DFT results

When triclinic Cu1 Ni1 O12 V4 (space group P-1, No. 2) (temperature: 600) is calculated with r2SCAN+U (remark: without scattering by spins), the lattice thermal conductivity in its best direction at 600 K by the Boltzmann equation in r2SCAN+U is 3.54 W/(m K), the mean lattice thermal conductivity with one isotope of each element at 600 K by the Boltzmann equation in r2SCAN+U is 2.58 W/(m K), the lattice thermal conductivity along a at 600 K by the Boltzmann equation in r2SCAN+U is 2.36 W/(m K), the lattice thermal conductivity along b at 600 K by the Boltzmann equation in r2SCAN+U is 3.52 W/(m K) and the lattice thermal conductivity along c at 600 K by the Boltzmann equation in r2SCAN+U is 2.21 W/(m K).